Computed values

AgBiCuF₆ [C2/c]
functional: HSE06 hybrid DFT
maximum absolute site-projected moment within Cu spheres: 0.82 Bohr magnetons

SrZn₂O₃ [Immm], interstitial Co atom
functional: r2SCAN, against HSE06's band edges
donor ionisation energy (E_C − E_D): 0.38 eV
min(E_T − E_V, E_C − E_T) for the deepest defect level: 0.59 eV

C₁₀H₂₈Cl₂N₂O₂S₂ [P1̄]
functional: r2SCAN+rVV10
absolute value of the nuclear quadrupole coupling constant of nitrogen: 1.06 MHz
maximum nitrogen nuclear quadrupole resonance (NQR) frequency: 0.926 MHz
electric field gradient V_zz at S: -20.0 ×10²¹ V/m²
EFG asymmetry parameter η at the S site: 0.35
absolute value of the nuclear quadrupole coupling constant of sulfur: 33.6 MHz
maximum sulfur nuclear quadrupole resonance (NQR) frequency: 17.2 MHz

Mg7In [C2/m], neutral Mg vacancy (next to 2 In and 10 Mg), 32-atom cell
functional: mBEEF
electronic density of states near the Fermi level (within about 0.4 eV): 0.416 states/eV per atom